Task: estimate the LDA result for Sn$_2$TeSe$_6$ (P$\bar{3}$1m).
Answer: volume of the unit cell (Z = 1) 226.1 Å³ and volume per atom 25.12 Å³